Task: estimate the r²SCAN result for the Sc-Pt-Bi compound Sc6PtBi2 [P-62m, No. 189].
Answer: E_hull 14 meV per atom, cohesive energy Ec 4.60 eV atom⁻¹, DOS(EF) 0.67 per eV per atom, unrenormalised electronic heat capacity coefficient 14.22 mJ/(mol K²), crystal density 6.94 g cm⁻³ and formation energy with SOC -0.756 eV atom⁻¹

Task: estimate the PET-OMat, harmonic, at constant volume, on a structure that the potential relaxed and DFT didn't result for lanthanum bismuth ruthenium oxide (LaBiRuO5) [P21/c, No. 14].
Answer: harmonic phonon heat capacity at 298 K calculated with a machine-learned potential 167.2 J/(mol K)

Task: estimate the PBEsol+DMFT result for the Hf-Fe compound Hf4Fe [I4/m, No. 87].
Answer: γ 19.565 mJ/(mol K²)

Task: estimate the r²SCAN result for VNiPd2 [I4/mmm].
Answer: E_hull 54 meV per atom, cohesive energy Ec 4.59 eV atom⁻¹, DOS(EF) 0.80 per eV per atom, unrenormalised electronic heat capacity coefficient 7.60 mJ/(mol K²) and crystal density 10.03 g cm⁻³